Simulation summary

Compound  Symmetry  System  Functional  Result
Sr2AuIn8  P4/mmm  -  r²SCAN  bare conduction-electron plasma energy E_p 5.23 eV; unscreened plasma energy (minimum over polarisation directions) 4.26 eV; energy of the lowest plasmon mode 11.36 eV; −Re(ε)/Im(ε) at a wavelength of 633 nm 1.1; solar absorptance of an opaque sample 23 %; fraction of daylight transmitted by a 10-nm-thick film 21 %
GaVO2  C2/m  -  r²SCAN  site-averaged V spin moment (incl. induced contributions) 1.77 μB
Ga2SiSe  I-42d  -  SevenNet-l3i5 (machine-learned potential)  E_f -0.21 eV/atom
CuGaSeS(100) surface  Pmm2  -  r²SCAN  surface formation energy 0.53 J/m^2
Rb5V2S6  C2/c  -  r2SCAN+rVV10  nearest-neighbour V–S distance 2.19 angstrom; nearest-neighbour Rb–S distance 3.20 angstrom
MoO2  P42/mnm  on the lattice of VO2  PBEsol+DMFT  calculated electronic band gap 0.00 eV
La8CoNiRh2  Cmmm  -  r²SCAN  bare conduction-electron plasma energy E_p 2.66 eV; unscreened plasma energy (minimum over polarisation directions) 2.36 eV; energy of the lowest plasmon mode 9.83 eV; −Re(ε)/Im(ε) at a wavelength of 633 nm 0.35; solar absorptance of an opaque sample 44 %; fraction of daylight transmitted by a 10-nm-thick film 33 %
Ba3HfSn2O9  P-3m1  electrons  HSE06+SOC  Seebeck coefficient (1e+18 cm⁻³ doping, 300 K) -344 μV K⁻¹; Seebeck coefficient (1e+19 cm⁻³ doping, 300 K) -161 μV K⁻¹; Seebeck coefficient (1e+20 cm⁻³ doping, 300 K) -45 μV K⁻¹